At the PBE level, Co$_{6}$Si$_{6}$Ti [P6/mmm] shows a unit-cell volume of 152.5 Å³, a number of formula units Z of 1 and a volume per atom of 11.73 Å³. According to r2SCAN, Al2GeO5 [Cmcm] has a unit-cell volume of 315.2 Å³ and a number of atoms in the cell of 32. At the r2SCAN level, CaAlAs [Pnma] shows a unit cell volume of 284.6 Å³, a number of atoms in the cell of 12 and a volume per atom of 23.72 Å³. According to r2SCAN, Ag$_{4}$BC [P4/mmm] has a unit cell volume of 87.59 Å³, a number of formula units Z of 1 and a volume per atom of 14.60 Å³. According to rev-vdW-DF2, ScIn2Te4 [R-3m] has a unit cell volume (hexagonal axes) of 718.2 Å³ and a number of atoms in the cell of 21. According to r2SCAN, Li$_{3}$NpS$_{6}$V$_{2}$ [C2/m] has a unit-cell volume of 422.4 Å³ and a number of atoms in the cell of 24. According to r2SCAN+rVV10, CrNi$_{2}$ [Cmcm] has a unit-cell volume of 125.9 Å³ and a number of atoms in the cell of 12. According to r2SCAN, AgLa$_{3}$Se$_{7}$Si [P6$_{3}$] has a cell volume (Z = 2) of 628.1 Å³. At the r2SCAN+rVV10 level, LaNiO6I [P312] shows a unit cell volume (Z = 1) of 119.7 Å³. At the MACE-MPA-0 (machine-learned potential) level, La7Ni3 [P63mc] shows a unit cell volume (20 atoms) of 571.6 Å³. According to r2SCAN, Ba3SiSe5 [I4/mcm] has a unit cell volume (36 atoms) of 1099 Å³. At the PBEsol level, C$_{2}$SiV [R3m] shows a unit cell volume (hexagonal axes) of 129.9 Å³ and a number of atoms in the cell of 12.